Calculated properties

* Ga2ZrBr4Cl2 (space group C2/m): r2SCAN+rVV10 m_e*[010] 0.82 m_0, effective electron mass along a* 1.6 m_0, effective electron mass in the c direction 5.1 m_0
* Y3GeSe2 (space group P-3m1): r2SCAN E_F-referenced center of mass of the occupied Se 4p partial DOS -4.92 eV